Computed values

Compound, Symmetry, Functional, Remark, Result
Pd12AgSn3 intermetallic, "P4/mmm, No. 123", DFT (r2SCAN), -, unit cell volume (16 atoms) 254.2 Å³; volume per atom 15.89 Å³
Cu2BeSnS4 (copper beryllium tin sulfide), "I-42m, No. 121", hybrid DFT (HSE06), -, unit cell volume (16 atoms) 295.8 Å³
Li2In2GeSe6, Cc, r2SCAN+rVV10, -, unit cell volume 1134 Å³; number of atoms in the cell 44
Mg2Ni9Ga6Al2 intermetallic, "R-3m, No. 166", DFT (r2SCAN), -, unit cell volume (hexagonal axes) 757.0 Å³; number of atoms in the cell 57; volume per atom 13.28 Å³
Ba3PdHf2O9 (barium palladium hafnium oxide), "P-3m1, No. 164", r2SCANh, -, unit cell volume (Z = 1) 207.4 Å³
orthorhombic KCNS, -, vdW-DF, -, unit cell volume 358.8 Å³; number of formula units Z 4
Au2AgPdIn2 intermetallic, "C2, No. 5", DFT (r2SCAN), -, unit cell volume 218.8 Å³; number of formula units Z 2; volume per atom 18.23 Å³
PbMoF6 (lead molybdenum fluoride), "R-3, No. 148", DFT-PBEsol, doubtful, "unit cell volume (hexagonal axes, Z = 3) 455.2 Å³"
Ba3Ir4Si16 (barium iridium silicide), "I4/mmm, No. 139", DFT (r2SCAN), -, unit cell volume (Z = 2) 861.6 Å³
FeF3 (iron fluoride), "P4_332, No. 212", r2SCAN+U, -, unit cell volume 239.2 Å³; number of formula units Z 4
Al2 As1 In3 N4, "R3m, No. 160", DFT-PBEsol, -, "unit cell volume (hexagonal axes, 30 atoms) 466.7 Å³"
KNiCrF6 (potassium nickel chromium fluoride), "P4_2/mmc, No. 131", DFT-PBE, -, unit cell volume (Z = 2) 250.2 Å³; volume per atom 13.90 Å³
MnRh4Au intermetallic, "P-1, No. 2", DFT (r2SCAN), -, unit cell volume (6 atoms) 86.29 Å³
WAl intermetallic, "P-6m2, No. 187", PET-OMat-S (machine-learned potential), -, unit cell volume (2 atoms) 31.37 Å³
Rb, "Im-3m, No. 229", DFT (r2SCAN), -, unit cell volume (2 atoms) 189.2 Å³
C1 Mo2 N3 Ta2, "P3m1, No. 156", MACE-MPA-0 (machine-learned potential), -, unit cell volume (8 atoms) 85.94 Å³